Simulation summary

## Ba2Co(OH)6 (space group P21/c)
r2SCAN+U results
maximum local spin magnetic moment μ_spin within a sphere: 2.61 μB
average spin splitting within 1 eV below the valence band maximum: 0.013 eV
average spin splitting within 1 eV above the conduction band minimum: 0.020 eV
stabilization energy of the best altermagnetic state over the best competing magnetic state: 0.2 meV per magnetic atom

## CaCo6Ga12 (space group R-3m)
r2SCAN meta-GGA results
maximum local spin magnetic moment μ_spin within a sphere: 0.72 μB